First-principles data

Cu<sub>11</sub>MnO<sub>16</sub>P<sub>3</sub>Si in #6 / DFT-r2SCAN / largest atomic moment: 3.99 μB / magnetisation: 0.00 T / lead of parallel spins over the best other order: -3 meV per magnetic atom
Ga<sub>4</sub>PdRh<sub>3</sub>Y<sub>2</sub> in #115 / DFT-r2SCAN / width of hyperbolic range: 0.00 eV / mean interband ε2 from 800 to 2500 nm: 43